First-principles data

formula & symmetry & functional & result \\
\hline
Ba₂(O₂)F₂ & C2/m, monoclinic & r²SCAN & electrons per atom (filled shells, Ba 5p) 5.9; band centre from the valence band top (filled shells, Ba 5p) -11.28 eV; electrons per atom (filled shells, O 2p) 4.7; band centre from the valence band top (filled shells, O 2p) -2.80 eV; electrons per atom (filled shells, F 2p) 5.8; band centre from the valence band top (filled shells, F 2p) -3.83 eV \\
Sr6SbS4 & Cmcm & r2SCAN+rVV10 & electrons per atom (filled shells, Sb 5s) 1.8; band centre from the Fermi level (filled shells, Sb 5s) -9.08 eV; electrons per atom (filled shells, Sb 5p) 4.9; band centre from the Fermi level (filled shells, Sb 5p) -2.22 eV; electrons per atom (filled shells, S 3p) 5.4; band centre from the Fermi level (filled shells, S 3p) -4.14 eV \\
powellite (calcium molybdate) & - & r²SCAN & electrons per atom (filled shells, Mo 4d) 3.4; band centre from the valence band top (filled shells, Mo 4d) -3.81 eV; electrons per atom (filled shells, O 2p) 4.9; band centre from the valence band top (filled shells, O 2p) -2.05 eV \\
CaLaMg₂Ge₂ & P-3m1, trigonal & r²SCAN & electrons per atom (filled shells, La 5d) 2.4; band centre from the Fermi level (filled shells, La 5d) -2.08 eV; electrons per atom (filled shells, La 4f) 0.1; band centre from the Fermi level (filled shells, La 4f) -1.73 eV; electrons per atom (filled shells, Ge 4s) 1.6; band centre from the Fermi level (filled shells, Ge 4s) -8.74 eV \\
HfTiNbPt & P4mm, tetragonal & r²SCAN & electrons per atom (filled shells, Hf 5d) 3.0; band centre from the Fermi level (filled shells, Hf 5d) -2.27 eV; electrons per atom (filled shells, Ti 3d) 2.8; band centre from the Fermi level (filled shells, Ti 3d) -1.60 eV; electrons per atom (filled shells, Nb 4d) 4.5; band centre from the Fermi level (filled shells, Nb 4d) -1.49 eV \\
Cs₂CdI₂Cl₂ & I4/mmm, tetragonal & r2SCAN+rVV10 & electrons per atom (filled shells, Cs 5p) 6.0; band centre from the valence band top (filled shells, Cs 5p) -6.55 eV; electrons per atom (filled shells, Cd 4d) 10; band centre from the valence band top (filled shells, Cd 4d) -7.20 eV; electrons per atom (filled shells, I 5p) 5.6; band centre from the valence band top (filled shells, I 5p) -0.47 eV \\
PuNi3-type PrNi₃ & - & r²SCAN & electrons per atom (filled shells, Pr 5d) 2.6; band centre from the Fermi level (filled shells, Pr 5d) -2.72 eV; electrons per atom (filled shells, Ni 3d) 8.8; band centre from the Fermi level (filled shells, Ni 3d) -1.90 eV \\
BaTeO3 & Pnma & r²SCAN & electrons per atom (filled shells, Ba 5p) 5.9; band centre from the valence band top (filled shells, Ba 5p) -10.66 eV; electrons per atom (filled shells, Te 5s) 1.3; band centre from the valence band top (filled shells, Te 5s) -7.92 eV; electrons per atom (filled shells, Te 5p) 2.0; band centre from the valence band top (filled shells, Te 5p) -3.88 eV \\
Ba₃Al₅ & P6₃/mmc, hexagonal & r²SCAN & electrons per atom (filled shells, Ba 5p) 5.9; band centre from the Fermi level (filled shells, Ba 5p) -13.95 eV; electrons per atom (filled shells, Al 3p) 2.6; band centre from the Fermi level (filled shells, Al 3p) -2.08 eV \\
LaAg₂O₄ & I4₁/a, tetragonal & r²SCAN & electrons per atom (filled shells, La 5d) 1.1; band centre from the valence band top (filled shells, La 5d) -3.48 eV; electrons per atom (filled shells, La 4f) 0.2; band centre from the valence band top (filled shells, La 4f) -2.45 eV; electrons per atom (filled shells, Ag 4d) 9.2; band centre from the valence band top (filled shells, Ag 4d) -4.40 eV \\
SrCo₂B₂ & I4/mmm, tetragonal & r²SCAN & electrons per atom (filled shells, Co 3d) 7.9; band centre from the Fermi level (filled shells, Co 3d) -2.32 eV; electrons per atom (filled shells, B 2p) 2.7; band centre from the Fermi level (filled shells, B 2p) -3.32 eV \\
C18H26N2O14S2 & P-1 & r2SCAN+rVV10 & electrons per atom (filled shells, N 2p) 3.6; band centre from the valence band top (filled shells, N 2p) -7.40 eV; electrons per atom (filled shells, S 3p) 1.5; band centre from the valence band top (filled shells, S 3p) -6.97 eV \\
Ba₂Ag₂Al₃ & C2/m, monoclinic & r²SCAN & electrons per atom (filled shells, Ba 5p) 6.0; band centre from the Fermi level (filled shells, Ba 5p) -14.06 eV; electrons per atom (filled shells, Ag 4d) 9.8; band centre from the Fermi level (filled shells, Ag 4d) -5.24 eV; electrons per atom (filled shells, Al 3p) 2.8; band centre from the Fermi level (filled shells, Al 3p) -2.22 eV \\
Sc₄SiTe₃ & I4/mmm, tetragonal & r²SCAN & electrons per atom (filled shells, Sc 3d) 1.9; band centre from the Fermi level (filled shells, Sc 3d) -2.71 eV; electrons per atom (filled shells, Si 3p) 3.4; band centre from the Fermi level (filled shells, Si 3p) -2.09 eV; electrons per atom (filled shells, Te 5s) 1.7; band centre from the Fermi level (filled shells, Te 5s) -12.72 eV \\
Zr₂Te₃ & C2/c, monoclinic & r2SCAN+rVV10 & electrons per atom (filled shells, Zr 4d) 3.1; band centre from the Fermi level (filled shells, Zr 4d) -2.98 eV; electrons per atom (filled shells, Te 5s) 1.7; band centre from the Fermi level (filled shells, Te 5s) -12.03 eV; electrons per atom (filled shells, Te 5p) 4.4; band centre from the Fermi level (filled shells, Te 5p) -3.70 eV \\
Pd₃PtB & Imma, orthorhombic & r²SCAN & electrons per atom (filled shells, Pd 4d) 9.3; band centre from the Fermi level (filled shells, Pd 4d) -2.70 eV; electrons per atom (filled shells, Pt 5d) 8.9; band centre from the Fermi level (filled shells, Pt 5d) -3.48 eV; electrons per atom (filled shells, B 2p) 2.3; band centre from the Fermi level (filled shells, B 2p) -5.39 eV \\